| Compound | Space group | Method | Result |
|---|---|---|---|
| Cs2POF5 | I4mm | MS-PBEl | unit cell volume 386.1 Å³; number of formula units Z 2; volume per atom 21.45 Å³ |
| SmTiO3Cl | C2/m | r2SCAN | volume of the unit cell (24 atoms) 372.7 Å³ |
| Sc2Rh4ZnGe | R-3m | HSEsol | unit-cell volume (hexagonal axes) 343.2 Å³; number of formula units Z 3 |
| NiFe3Zr8 | P422 | LDA | unit cell volume (12 atoms) 210.0 Å³; volume per atom 17.50 Å³ |
| Ni3La4Ge8 | Pmm2 | r2SCAN | volume of the unit cell 307.3 Å³; number of atoms in the cell 15; volume per atom 20.49 Å³ |
| ZnCu6Mo | P4/mmm | r2SCAN+rVV10 | unit cell volume (Z = 1) 97.60 Å³ |
| Al3Sc2Y3N8 | Cm | PBEsol | conventional cell volume (32 atoms) 388.5 Å³ |
| HgZn5S6 | P3m1 | r2SCAN | conventional cell volume (Z = 1) 246.4 Å³; volume per atom 20.54 Å³ |
| Cd3Se2Te | Imm2 | r2SCAN | conventional cell volume 370.3 Å³; number of atoms in the cell 12 |
| HgCdTe2 | P-4m2 | r2SCAN | volume of the conventional unit cell 141.5 Å³; number of formula units Z 1 |
| PtRhCuAl | P42/mmc | PBEsol | conventional cell volume 105.4 Å³; number of formula units Z 2; volume per atom 13.17 Å³ |
| Al3PtIr2 | Cmmm | r2SCAN+rVV10 | unit cell volume (Z = 2) 164.1 Å³; volume per atom 13.68 Å³ |